Computed values

[r2SCAN] monoclinic NpHg3Se2Cl6 (C2/m), 237Np Mössbauer spectrum: Np IS vs. NpAl2 = -5 mm/s
[r2SCAN+rVV10] monoclinic C3H6Cl4CuN2O (P21/c): main component V_zz of the EFG tensor at Cu = -15.3 ×10²¹ V/m², quadrupole asymmetry parameter for copper = 0.10, Cu quadrupolar coupling constant C_Q (absolute value) = 81.5 MHz, highest zero-field quadrupole resonance frequency of the Cu nuclei = 40.8 MHz, main component V_zz of the EFG tensor at O = -12.7 ×10²¹ V/m², quadrupole asymmetry parameter for oxygen = 0.75
[r2SCAN+U and HSE06] SrCoRuO6 (P312): electronic dielectric constant = 7.53, vibrational part of the static dielectric constant = 6.46, refractive index n = 2.74, birefringence δ = 1.085, reflectance R (hν < E_g) = 0.217, α_el = 18.9 Å³ per formula unit
[r2SCAN] monoclinic Ga2Ru2La2C (C2/m): mean Bader charge on lanthanum atoms = 1.56 e, mean Bader charge on ruthenium atoms = -0.61 e, mean Bader charge on gallium atoms = -0.40 e, mean Bader charge on carbon atoms = -1.10 e
[r2SCAN] tetragonal Sn3InSc2 (I41/amd): ε_2 at 3 eV excluding the intraband (Drude) term = 18, ε_2 at 5 eV excluding the intraband (Drude) term = 9.6
[r2SCAN] brüggenite (Ca(IO3)2·H2O): main component V_zz of the EFG tensor at Ca = -1.52 ×10²¹ V/m², quadrupole asymmetry parameter for calcium = 0.71, Ca quadrupolar coupling constant C_Q (absolute value) = 1.50 MHz, highest zero-field quadrupole resonance frequency of the Ca nuclei = 0.303 MHz
[r2SCAN] trigonal RhSi2O13P3 (P321): m*_DOS (electrons) = 30 mₑ, 300 K effective density of conduction-band states N_C = 4.1e+21 cm⁻³, energy offset of the second conduction band from the first = 0.00 eV, hole mass = 5.9 mₑ, hole DOS mass m_dh = 10 mₑ, N_V (300 K) = 8.5e+20 cm⁻³
[PBEsol] Sb2Te3 (I41md), on the lattice of In2Te3: mean distance to the closest neighbouring atom = 2.957 Å, average distance from the Sb site to its 4 nearest neighbors = 3.015 Å